{"formula": "Al0.0625Ga0.9375Sb/AlSb on GaSb(110)", "xc": "HSE06+SOC", "electron barrier from the first layer into the second [eV]": 0.396, "hole barrier from the first layer into the second [eV]": 0.396, "computed first layer's gap [eV]": 0.640, "computed second layer's gap [eV]": 1.433}
{"formula": "Ta₂CTe₂", "sg": "R-3m, No. 166", "xc": "DFT (LDA)", "lowest optical phonon at the zone centre (negative if imaginary) [cm⁻¹]": 79.78}
{"formula": "hcp rhenium", "sg": "P6₃/mmc, No. 194", "xc": "r2SCANh", "elastic constant C33 [GPa]": 753, "elastic constant C44 [GPa]": 157, "elastic constant C66 [GPa]": 204, "measured": "C33 = 683 GPa (hexagonal, single crystal, 298 K), C44 = 168.5 GPa (hexagonal, single crystal, 293 K, ultrasonic), C66 = 171.4 GPa (hexagonal, single crystal, 298 K)"}
{"formula": "barium strontium ruthenium oxide (Ba₃SrRu₂O₉)", "sg": "P-3m1, No. 164", "xc": "r2SCAN+SOC", "magnetic anisotropy constant [MJ/m³]": 0.40, "magnetic anisotropy energy [meV per magnetic atom]": 0.27}
{"formula": "intermetallic VZn₅", "sg": "Cmmm, No. 65", "xc": "r2SCAN+SOC", "orbital moments (spins along b, V) [μB]": -0.034, "orbital moments (spins along c, V) [μB]": -0.030}
{"formula": "HfO₂ (hafnium(IV) oxide)", "sg": "Pbcn, No. 60", "case": "temperature: 300, grain: 20", "xc": "Boltzmann equation in PET-MAD, on a structure that the potential relaxed and DFT didn't", "mean lattice thermal conductivity in grains of 20 nm at 300 K by the Boltzmann equation in a learned potential [W/(m K)]": 5.25}
{"formula": "LiBaPO4", "sg": "P63", "xc": "r2SCAN shifted to the HSE06 gap", "refractive index at 589 nm (across c)": 1.64, "refractive index at 589 nm (along c)": 1.65}
{"formula": "ZnSiAsP", "sg": "I2₁2₁2₁, No. 24", "case": "(001) face, terminated by a half layer of As over ZnSi", "xc": "DFT (r2SCAN)", "outer atoms move out from slab middle (As) [Å]": 0.11}